First-principles data

Zr3Ir on AlN(0001); r2SCAN with HSE06 band edges (remark: this method failed its lab check); electron injection barrier: 3.03 eV; hole injection barrier: 2.58 eV
LuPd(110) [Pm-3m] deposited on CaCrO4(110) [I41/amd]; r2SCAN+rVV10 with HSE06 band edges (remark: this method failed a lab check: a barrier's change between two metals on one substrate); electron injection barrier: 0.30 eV; hole injection barrier: 3.26 eV
Ag(001) coating on Sn-terminated CaSnO3(010); r2SCAN+rVV10 with HSE06 band edges; electron injection barrier: 1.32 eV
TiPdGe on GaN(10-10); r2SCAN with HSE06 band edges (remark: this method failed its lab check); electron injection barrier: 0.83 eV; hole injection barrier: 2.32 eV
YAu/c-BN(110) Schottky junction; r2SCAN with HSE06 band edges (remark: this method failed its lab check); electron injection barrier: 2.63 eV; hole injection barrier: 3.16 eV
Ni(111) [Fm-3m] deposited on InGaO3(0001) [P63/mmc]; r2SCAN+rVV10 with HSE06 band edges (remark: this method failed a lab check: a barrier's change between two metals on one substrate); electron injection barrier: 1.10 eV; hole injection barrier: 2.20 eV
Bi(0001)–1L-MoSe2 interface; r2SCAN+rVV10 with HSE06 band edges (remark: this method failed a lab check: a barrier's change between two contacts, against spectra); electron injection barrier: 0.272 eV; hole injection barrier: 1.53 eV
Cmcm CrB(111) on R-3m NaTmS2(0001); r2SCAN+rVV10 with HSE06 band edges (remark: this method failed a lab check: a barrier's change between two metals on one substrate; 4f levels left out); electron injection barrier: 2.81 eV; hole injection barrier: 0.35 eV
Fm-3m Al(110) on Pnma YScO3(100), fit 2; r2SCAN+rVV10 with HSE06 band edges (remark: this method failed a lab check: a barrier's change between two metals on one substrate); electron injection barrier: 2.08 eV; hole injection barrier: 4.22 eV
Ni3Sn4(001) [C2/m] deposited on Sr2TiO4(001) [I4/mmm]; r2SCAN+rVV10 with HSE06 band edges (remark: this method failed a lab check: a barrier's change between two metals on one substrate); electron injection barrier: 0.366 eV; hole injection barrier: 3.17 eV
Fm-3m Ir(100) on I4mm BaSrTi2O6(110) [perovskite (100)]; r2SCAN+rVV10 with HSE06 band edges (remark: this method failed a lab check: a barrier's change between two metals on one substrate); electron injection barrier: 0.53 eV; hole injection barrier: 2.78 eV
Pm-3n Mo3Ge(110) on P-4m2 AlInP2(100) [zincblende (110)]; r2SCAN+rVV10 with HSE06 band edges (remark: this method failed a lab check: a barrier's change between two metals on one substrate); electron injection barrier: 1.02 eV; hole injection barrier: 1.17 eV
4H-SiC covered by Sm0.8Zr0.2O1.16N0.29; r2SCAN with hybrid band edges (remark: a learned potential made the glass; this method failed a lab check: barrier for electrons; 4f levels left out); conduction band offset (Sm0.8Zr0.2O1.16N0.29 minus 4H-SiC): 0.028 eV
I41/amd Mo2N(100) on F-43m ZnS(110); r2SCAN+rVV10 with HSE06 band edges (remark: this method failed a lab check: a barrier's change between two metals on one substrate); electron injection barrier: 1.16 eV; hole injection barrier: 2.24 eV
LiPb(11-20) [R-3m] deposited on K2PtS2(011) [Immm]; r2SCAN+rVV10 with HSE06 band edges (remark: this method failed a lab check: a barrier's change between two metals on one substrate); electron injection barrier: 0.90 eV; hole injection barrier: 1.51 eV
P-31m Ta2N(11-2-1) on Pbcm PbO(100); r2SCAN+rVV10 with HSE06 band edges (remark: this method failed a lab check: a barrier's change between two metals on one substrate); electron injection barrier: 0.20 eV; hole injection barrier: 2.70 eV
Na/AlN(0001) Schottky junction; r2SCAN with HSE06 band edges (remark: this method failed its lab check); electron injection barrier: 1.77 eV; hole injection barrier: 3.84 eV
Ru(0001) on Bi2O3(−101) (bismite structure); r2SCAN+rVV10 with HSE06 band edges; electron injection barrier: 1.27 eV
VSi2/AlP(001) Schottky junction; r2SCAN with HSE06 band edges (remark: this method failed a lab check: a barrier's change between two contacts on one III–V crystal; this method failed a lab check: a barrier's change between two nitrides or other such compounds on Si or Ge); electron injection barrier: 0.66 eV; hole injection barrier: 1.59 eV
Tm on InGaAs2(001); r2SCAN with HSE06 band edges (remark: this method failed a lab check: a barrier's change between two contacts on one III–V crystal; this method failed a lab check: a barrier's change between two nitrides or other such compounds on Si or Ge; 4f levels left out); electron injection barrier: -0.236 eV; hole injection barrier: 0.755 eV
Pm-3m VTc(110) on I-42d CuBS2(101); r2SCAN+rVV10 with HSE06 band edges (remark: this method failed a lab check: a barrier's change between two metals on one substrate); electron injection barrier: 1.29 eV; hole injection barrier: 1.45 eV
I4/mmm NbGa3(101) on F-43m AlSb(110); r2SCAN+rVV10 with HSE06 band edges (remark: this method failed a lab check: a barrier's change between two metals on one substrate); electron injection barrier: 1.00 eV; hole injection barrier: 0.55 eV
YGe on β-Ga2O3(010); r2SCAN with HSE06 band edges (remark: this method failed its lab check); electron injection barrier: 0.62 eV; hole injection barrier: 3.57 eV
ZrSi/InP(110) Schottky junction; r2SCAN with HSE06 band edges (remark: this method failed a lab check: a barrier's change between two contacts on one III–V crystal; this method failed a lab check: a barrier's change between two nitrides or other such compounds on Si or Ge); electron injection barrier: 0.34 eV; hole injection barrier: 1.00 eV